DFT results

HoNi4Au (F-43m)
functional: DFT-r2SCAN
ΔE_hull: 16 meV atom⁻¹
total DOS at the Fermi energy: 0.83 per eV per atom
bare electronic specific heat coefficient γ: 11.70 mJ/(mol K²)
density: 12.1 g/cm³
total magnetic moment without the 4f contribution: 1.36 μB per formula unit
ΔHf (incl. SOC): -0.384 eV/atom

Mg2InN (P63/mmc)
functional: DFT-r2SCAN
ΔE_hull: 52 meV atom⁻¹
cohesive energy per atom: 3.22 eV/atom
total DOS at the Fermi energy: 0.26 per eV per atom
bare electronic specific heat coefficient γ: 2.40 mJ/(mol K²)
density: 4.34 g/cm³

BrLa₅Sn₃ (P6₃/mcm)
functional: DFT-r2SCAN
constant-volume heat capacity at 50 K: 130.5 J/(mol K)
constant-volume heat capacity at 100 K: 192.6 J/(mol K)
constant-volume heat capacity at 200 K: 216.0 J/(mol K)
constant-volume heat capacity at 298 K: 220.5 J/(mol K)
constant-volume heat capacity at 600 K: 223.2 J/(mol K)
constant-volume heat capacity at 1000 K: 224.1 J/(mol K)

AuCuSe₃Te (P2₁/m)
functional: DFT-r2SCAN
ΔE_hull: 45 meV atom⁻¹
cohesive energy per atom: 2.95 eV/atom
total DOS at the Fermi energy: 0.017 per eV per atom
bare electronic specific heat coefficient γ: 0.24 mJ/(mol K²)
density: 7.06 g/cm³
ΔHf (incl. SOC): -0.089 eV/atom

Ca₃GdO₁₂Ti₄ (Pm)
functional: r²SCAN+U
ΔE_hull: 0.0 meV atom⁻¹
total DOS at the Fermi energy: 0.16 per eV per atom
bare electronic specific heat coefficient γ: 7.4 mJ/(mol K²)
density: 4.85 g/cm³

LiMg3Zn (Cmcm)
functional: r²SCAN, harmonic
ratio of upper to lower edge energy of the lowest-energy phonon gap with the r2SCAN meta-GGA (taken as 1 if gapless): 1.3
zero-point energy (ZPE) calculated with r2SCAN: 37.3 meV atom⁻¹
entropy of lattice vibrations at 298 K at the r2SCAN level: 148.5 J/(mol K)

Co₆Sn₆Ti (P6/mmm)
functional: DFT-r2SCAN
ΔE_hull: 159 meV atom⁻¹
cohesive energy per atom: 4.00 eV/atom
total DOS at the Fermi energy: 0.40 per eV per atom
bare electronic specific heat coefficient γ: 12.3 mJ/(mol K²)
density: 8.90 g/cm³
ΔHf (incl. SOC): 0.046 eV/atom

GaRhRuTa (I4̄m2)
functional: DFT-r2SCAN
ΔE_hull: 55 meV atom⁻¹
cohesive energy per atom: 6.26 eV/atom
total DOS at the Fermi energy: 0.26 per eV per atom
bare electronic specific heat coefficient γ: 2.44 mJ/(mol K²)
density: 12.86 g/cm³
ΔHf (incl. SOC): -0.633 eV/atom

K3Ce2PaSe6 (C2/m)
functional: r²SCAN+rVV10
ΔE_hull: 19 meV atom⁻¹
cohesive energy per atom: 4.74 eV/atom
total DOS at the Fermi energy: 0.52 per eV per atom
bare electronic specific heat coefficient γ: 14.6 mJ/(mol K²)
density: 4.97 g/cm³
ΔHf (incl. SOC): -1.857 eV/atom

GaRh₄Y₄ (C2/m)
functional: DFT-r2SCAN
ΔE_hull: 31 meV atom⁻¹
cohesive energy per atom: 5.44 eV/atom
total DOS at the Fermi energy: 0.52 per eV per atom
bare electronic specific heat coefficient γ: 11.16 mJ/(mol K²)
density: 7.48 g/cm³

CLaMn₂Si₂ (P4/mmm)
functional: DFT-r2SCAN
ΔE_hull: 107 meV atom⁻¹
cohesive energy per atom: 4.98 eV/atom
total DOS at the Fermi energy: 0.46 per eV per atom
bare electronic specific heat coefficient γ: 6.42 mJ/(mol K²)
density: 5.80 g/cm³

LiPbRhZr (F4̄3m), (1 1 0) face, 6.9-Å-thick slab
functional: PBEsol+DMFT
Sommerfeld parameter γ: 5.160 mJ/(mol K²)

vanadium(IV) telluride (VTe2) (P3̄m1)
functional: PBEsol+DMFT
Sommerfeld parameter γ: 21.330 mJ/(mol K²)

NiPd3 (I4/mmm)
functional: DFT-r2SCAN
ΔE_hull: 44 meV atom⁻¹
cohesive energy per atom: 4.22 eV/atom
total DOS at the Fermi energy: 1.07 per eV per atom
bare electronic specific heat coefficient γ: 10.08 mJ/(mol K²)
density: 11.2 g/cm³

amorphous Si94Ca6 oxide
functional: r²SCAN+rVV10
remark: a learned potential made the glass
vibrational entropy at 300 K: 1.72 k_B per atom
zero-point energy (ZPE): 103 meV atom⁻¹

MgSc₄Y₅ (P2/m)
functional: DFT-r2SCAN
ΔE_hull: 50 meV atom⁻¹
cohesive energy per atom: 3.81 eV/atom
total DOS at the Fermi energy: 0.88 per eV per atom
bare electronic specific heat coefficient γ: 20.6 mJ/(mol K²)
density: 3.71 g/cm³